{"formula": "GaMg3N3", "sg": "P63/mmc", "xc": "HSE06", "cell volume (Z = 2) [Å³]": 193.4}
{"formula": "PtCr3N", "sg": "P-4m2", "xc": "r2SCAN", "cell volume (5 atoms) [Å³]": 61.90}